compound; symmetry; functional; result
KZnTiSe3; P21/m; r2SCAN+rVV10; magnetic moment at the Ti site 0.82 Bohr magnetons
FeNi₄ intermetallic; I4/m; r2SCAN; "magnetic moment at the Fe site 3.09 Bohr magnetons; magnetic moment at the Ni site 0.77 Bohr magnetons"